Calculated properties

Crystal  Space group  Theory  Result
niobium diarsenide (NbAs2)  C2/m  DFT (PBEsol)  volume of the conventional unit cell (12 atoms) 212.6 Å³
CdGe2  R-3m  HSEsol+SOC  volume of the conventional unit cell (hexagonal axes, Z = 3) 196.2 Å³; volume per atom 21.80 Å³